Computed values

Nb1 Ta5 (Cmmm); DFT (r2SCAN); tantalum 5d occupation number per atom 4.0; occupied Ta 5d band center relative to the Fermi level -1.70 eV; niobium 4d occupation number per atom 4.3; occupied Nb 4d band center relative to the Fermi level -1.68 eV
Al1 In1 N3 Sc1 (P3m1); DFT (r2SCAN); unit cell dimension a 3.129 Å; lattice constant c 7.645 Å; calculated density 5.860 g cm⁻³; average nearest-neighbour interatomic distance 2.178 Å; shortest bond length from In to its first coordination sphere 2.277 Å; longest In–X distance (X = first-shell neighbor) 2.311 Å
S2 Se1 Zr1 (P21/m); diffusion Monte Carlo on cohesion (with LDA's fixed nodes); E_coh (DMC) 4.97 eV atom⁻¹
ordered Ge0.5Si0.5 (P-3m1); DFT (r2SCAN); √⟨u_c²⟩ of Ge at 298 K 0.076 Å; rms thermal displacement of Ge atoms normal to the c axis at 298 K 0.083 Å; √⟨u_c²⟩ of Si at 298 K 0.078 Å; rms thermal displacement of Si atoms normal to the c axis at 298 K 0.079 Å
Ag1 Nb1 Rb2 S4 (Fddd); r2SCAN+rVV10; E_f -1.19 eV atom⁻¹
Ni7 Sc1 (P-6m2); r2SCAN+SOC; spin magnetization μ₀M 0.44 T
Al1 In2 Mg1 Sr2 (Cm), +0.75% strain applied along the [010] axis; PET-OMAD-S (machine-learned potential); lowest ω_opt(Γ) (< 0 if imaginary) 80.34 cm-1
(100)-oriented Co1 Ru1 Si2 Ti2 surface (Pmn21), 5.7 Å thick layer; DFT-PBEsol; work function 4.55 eV
ZnGa2O4 (100) covered by Co3O4 (100); r2SCAN+rVV10 with HSE06 band edges; VBO (Co3O4 − ZnGa2O4) 1.37 eV; CBO (Co3O4 − ZnGa2O4) 0.15 eV
Sr2Rh3AgSb4 (P-4m2), neutral Sr vacancy, 30-atom cell; DFT (r2SCAN); mean outward relaxation of the nearest neighbours around the defect -0.015 Å; largest atomic shift in the host crystal 0.066 Å
ordered Mg0.2Cd0.2Zn0.6Te (R3m); hybrid DFT (HSE06); calculated density 5.174 g cm⁻³; average nearest-neighbour interatomic distance 2.702 Å; unit cell dimension a 4.439 Å; lattice constant c 54.78 Å; average Te-site bond length (4 nearest neighbors) 2.727 Å
CoGa3/β-Ga2O3 (100) Schottky contact; r2SCAN with HSE06 band edges (remark: this method failed its lab check); barrier height ΦBn 0.86 eV; barrier height ΦBp 3.33 eV
P63/mmc Hf(0001) on R-3 ZnSnF6(01-12); r2SCAN+rVV10; minimum distance across the interface d_min 2.14 Å; dipole-induced potential shift at the interface -1.31 eV
Au1 C2 Si1 V4 (P-6m2); DFT (r2SCAN); main component Vzz of the EFG tensor at Si -6.95 ×10²¹ V/m²; EFG asymmetry parameter η at the Si site 0.00; EFG asymmetry parameter η at the C site 0.00
(10-10)-oriented Ag1 Cu2 Ga1 Sc4 surface (R-3m), 5.4 Å thick layer; DFT-PBEsol; surface energy 1.51 J m⁻²
Ba3 Mg2 Sr4 (C2/m); DFT (r2SCAN); slope of ln(magnetic moment) vs. ln(volume) 0.79; hydrostatic bulk modulus 12.1 GPa